DFT results

Formula	Space group	Method	Result
VSBr	Pmmn	r2SCAN+rVV10	unit cell volume 133.6 Å³; number of atoms in the cell 6
K2PdF8	C2/m	r2SCAN meta-GGA	unit cell volume (22 atoms) 388.3 Å³
SnGeO4	F-43m	rigid-ion Morse (force field)	unit cell volume 592.2 Å³; number of formula units Z 4; volume per atom 24.68 Å³
C22H24N4O4Zn	P-1	r2SCAN+rVV10	unit cell volume (55 atoms) 508.2 Å³
cubic perovskite cesium tribromogermanate	-	r2SCAN meta-GGA	unit cell volume (Z = 1) 169.2 Å³
Pb2ZrHfO6	Pmm2	DFT (PBE)	unit cell volume 146.3 Å³; number of atoms in the cell 10
tetragonal lead(II) titanate	-	PBE0	unit cell volume 67.70 Å³; number of formula units Z 1; volume per atom 13.54 Å³
LaMnFeCrN4	P1	r2SCAN meta-GGA	unit cell volume 897.1 Å³; number of atoms in the cell 72; volume per atom 12.46 Å³
MoReS4	Pm	DFT-LDA	unit cell volume (Z = 1) 99.59 Å³
Mg2Ru2O8ClF	Cm	r2SCAN meta-GGA	unit cell volume 457.9 Å³; number of atoms in the cell 28; volume per atom 16.35 Å³
Mg2Sc2Pd3Pt9	I4/mmm	PET-OMAD-S (machine-learned potential)	unit cell volume (32 atoms) 484.6 Å³
TiTaNbMo6	P312	SevenNet-0 (machine-learned potential)	unit cell volume (Z = 1) 148.2 Å³
TaVN2	P-6	PET-MAD-S 1.6 (machine-learned potential)	unit cell volume (Z = 3) 126.1 Å³; volume per atom 10.51 Å³
ordered Hf0.75Zr0.25O2	I-42m	PBEsol+U	unit cell volume 263.7 Å³; number of atoms in the cell 24
K2HfWO6	Fm-3m	PET-OMAD-S (machine-learned potential)	unit cell volume 513.5 Å³; number of formula units Z 4
Mg3NiGa3Ge2	P-62m	r2SCAN meta-GGA	unit cell volume (Z = 1) 151.7 Å³; volume per atom 16.86 Å³
Sc8C3OS3	R-3m	r2SCAN meta-GGA	unit cell volume (hexagonal axes, Z = 3) 698.4 Å³; volume per atom 15.52 Å³
GaAlAs2	Pmc21	DFT (PBEsol)	unit cell volume 183.9 Å³; number of formula units Z 2
Ba2ZrS2Te2	I4/mmm	HSE06 hybrid DFT	unit cell volume (14 atoms) 441.6 Å³; volume per atom 31.54 Å³
U5N4F	P-1	r2SCAN meta-GGA	unit cell volume 149.5 Å³; number of formula units Z 1
CuAu-ordered GaAs0.5P0.5	P-4m2	DFT (PBE)	unit cell volume (4 atoms) 88.93 Å³
orthorhombic tridymite (SiO2)	C2221	PBE+D3	unit cell volume (24 atoms) 350.7 Å³
SrPb3	Pm-3m	DFT (PBEsol)	unit cell volume (4 atoms) 120.5 Å³
Li3YAs2	P-3m1	optB88-vdW	unit cell volume 105.9 Å³; number of atoms in the cell 6